We ran optB86b-vdW on hexagonal WC and found that its unit cell volume is 20.95 Å³ and its number of formula units Z is 1.
When AlZrMoS5 (R-3m) is calculated with r2SCAN+rVV10, the unit cell volume (hexagonal axes) is 3792 Å³ and the number of atoms in the cell is 192.
When zinc blende GaAs (F-43m) is calculated with LAK, the unit-cell volume is 191.1 Å³ and the number of formula units Z is 4.
When Ta8Nb2Pd (C2/m) is calculated with SevenNet-0 (machine-learned potential), the volume of the unit cell (Z = 2) is 396.0 Å³.
We ran DFT-r2SCAN on InAg2Sb (R-3m) and found that its unit cell volume (hexagonal axes, 12 atoms) is 268.8 Å³.
When Cu4Zn2SnGeSe8 (Amm2) is calculated with DFT-PBEsol, the volume of the unit cell (32 atoms) is 707.3 Å³.
We ran DFT-r2SCAN on Cu2InAlSe2S2 (C2) and found that its unit cell volume is 341.4 Å³ and its number of formula units Z is 2.
When Li2HfTeO6 (R3) is calculated with DFT-r2SCAN, the conventional cell volume (hexagonal axes, 30 atoms) is 318.0 Å³.
We ran SOGGA on Mg3Zn2Se5 (R-3m) and found that its volume of the conventional unit cell (hexagonal axes) is 578.3 Å³ and its number of formula units Z is 3.
We ran MACE-MPA-0 (machine-learned potential) on Sc5Bi4Te (I4/m) and found that its unit cell volume (20 atoms) is 540.4 Å³.
We ran DFT-PBEsol on CdZn2Se2Te (P3m1) and found that its unit-cell volume is 156.4 Å³ and its number of atoms in the cell is 6.
When Ag2ScCl7 (C2/m) is calculated with r2SCAN+rVV10, the volume of the unit cell (120 atoms) is 2944 Å³.
We ran DFT-r2SCAN on Pd6Ge2P (P-6) and found that its cell volume V (9 atoms) is 133.4 Å³.
When SnSSe (Ima2) is calculated with PET-OMat-S+D3(BJ) (machine-learned potential), the volume of the unit cell (Z = 4) is 363.6 Å³.
When TaTiN (P4/nmm) is calculated with r2SCAN-L, the conventional cell volume is 76.16 Å³ and the number of atoms in the cell is 6.
We ran MACE-MPA-0 (machine-learned potential) on CdSnO3 (R-3c) and found that its unit cell volume (hexagonal axes) is 381.8 Å³ and its number of formula units Z is 6.
We ran r2SCAN+U on Ni5O8 (C2/c) and found that its unit cell volume is 524.7 Å³ and its number of atoms in the cell is 52.
When ScRhPtIn (I-4m2) is calculated with PET-OMat-S (machine-learned potential), the cell volume is 137.9 Å³ and the number of formula units Z is 2.
When CsKPtH2 (R3m) is calculated with DFT-PBEsol, the volume of the unit cell (hexagonal axes) is 409.6 Å³ and the number of formula units Z is 3.
When MnTiO4 (Cmmm) is calculated with DFT-HSE06, the cell volume V (12 atoms) is 116.5 Å³ and the volume per atom is 9.710 Å³.
When La4Si2O (I4/mmm) is calculated with DFT-r2SCAN, the conventional cell volume (14 atoms) is 375.9 Å³.
We ran DFT-r2SCAN on K4CuCl5 (C2/m) and found that its unit cell volume (Z = 2) is 617.0 Å³.
When AlB3N4 (Imm2) is calculated with GFN1-xTB (tight binding) (remark: doubtful: it relaxed to a cell whose proportions differ from the given one's by over 8%), the cell volume is 184.8 Å³ and the number of atoms in the cell is 16.
When Ba3CaTa2O9 (P63/mmc) is calculated with DFT-r2SCAN, the unit cell volume is 469.2 Å³, the number of atoms in the cell is 30 and the volume per atom is 15.64 Å³.
When VFeSb (P63/mmc) is calculated with DFT-PBEsol, the cell volume V is 84.67 Å³, the number of atoms in the cell is 6 and the volume per atom is 14.11 Å³.
We ran PET-OMat-S (machine-learned potential) on V2GeO4F2 (Pnma) and found that its conventional cell volume is 435.3 Å³ and its number of atoms in the cell is 36.
We ran DFT-PBEsol on HfSiC2 (P63mc) and found that its unit cell volume is 103.6 Å³, its number of atoms in the cell is 8 and its volume per atom is 12.95 Å³.
When NaScAs2O7 (C2) is calculated with DFT-PBEsol, the unit cell volume is 290.4 Å³, the number of formula units Z is 2 and the volume per atom is 13.20 Å³.
We ran MACE-MPA-0 (machine-learned potential) on Ni3Rh (Pm-3m) and found that its unit cell volume (Z = 1) is 47.48 Å³.
We ran DFT-r2SCAN on TiTaMoRu (F-43m) and found that its conventional cell volume (Z = 4) is 248.8 Å³.
We ran DFT-r2SCAN on Ga5RuO4 (C2/m) and found that its unit cell volume is 1936 Å³ and its number of formula units Z is 16.
We ran DFT-PBEsol on CaPtP (Pmc21) and found that its unit cell volume (Z = 4) is 232.1 Å³.